First-principles data

compound  space group  functional  remark  result
Co3FeSi4  R3  r²SCAN  -  total magnetic moment 0.00 μB/formula unit
CuNdO3  R-3c  r2SCAN+U  4f moments left out  magnetic moment 0.00 μB/formula unit
CdGeS4Tl2  I-42m  r2SCAN+rVV10  -  magnetic moment 0.00 μB/formula unit
S4TiV  P2/m  PBE+D3(BJ)  doubtful  magnetic moment 0.38 μB per formula unit
Cd2PI  P41212  r²SCAN  -  total magnetic moment per formula unit 0.00 μB
Mn3Pt  Pm-3m  PBEsol+SOC  -  net magnetic moment 1.73 μB/formula unit
CuFe3Pt4  P4/mmm  r²SCAN  -  magnetic moment 11.33 μB/formula unit
Lu5Ga3O12  P-1  HSE06  -  magnetic moment 0.00 μB/formula unit
double perovskite AgAsCl6Cs2  -  r²SCAN  -  net moment per formula unit 0.00 μB
Al5CoCu3Ni  P4mm  PBEsol  -  total magnetic moment per formula unit 0.49 Bohr magnetons
O6ThV2  I4/mmm  r2SCAN+rVV10  -  net moment 0.00 μB/formula unit
Ni2Yb  Fd-3m  r²SCAN  -  net magnetic moment 0.6 μB per formula unit
Nb2Mn3Si  P63/mmc  r²SCAN  the magnetic order is undecided  net magnetic moment 0.00 μB/formula unit
Fe4O9Ta2  P1  PBE+U  -  magnetic moment 0.00 μB/formula unit
Au2CeSi2  I4/mmm  PBE  -  total spin moment 0.00 μB/formula unit
N3SnTi4  P6_3/mmc  r²SCAN  -  total magnetic moment 0.00 μB per formula unit
ZrSe  P4/nmm  r²SCAN  -  total magnetic moment 0.00 μB/formula unit
NbRe3S6Se2  P3m1  PBE+D3(BJ)  doubtful  total magnetic moment 0.13 μB/formula unit
Cl6CuMnRb2  P-3m1  revTPSS  another spin order may be lower  magnetic moment per formula unit 5.03 μB
HfZrH6  Pm-3  r²SCAN  -  total magnetic moment 0.00 μB per formula unit
Li6Sr5  Cmmm  PBEsol  -  net moment 0.00 μB/formula unit
F6LaLu  P-6  r²SCAN  -  total magnetic moment 0.00 μB per formula unit
Mn2Pt3  I4/mmm  LDA  not the ground state; doubtful: it relaxed to a cell whose proportions differ from the given one's by over 8%  magnetic moment per formula unit 3.76 μB
C15 Mg2Nd  -  PBE  4f moments left out  magnetic moment per formula unit 0.00 μB
Mg8N6Zn  P6_3/mcm  r²SCAN  -  total spin moment 0.00 μB per formula unit
AsCo16Si15  Fm-3m  r²SCAN  -  total magnetic moment per formula unit 14.55 μB
Cl8Li2MnNa4  I4/mmm  RPBE  another spin order may be lower  total magnetic moment per formula unit 5.00 μB
La2S2Se  P-3m1  HSE06+D3  -  magnetic moment 0.00 μB per formula unit
Al2Fe3Mn  Cmmm  PBEsol  -  magnetic moment 0.00 μB per formula unit
LiC2H  P2_1/m  r2SCAN+rVV10  -  total magnetic moment 0.00 μB/formula unit
RuCo2Ni3Al6  Pmm2  HISS  another spin order may be lower  net magnetic moment 1.94 μB per formula unit
Te20Tm13  P2/m  r²SCAN  4f moments left out  magnetic moment 0.00 μB/formula unit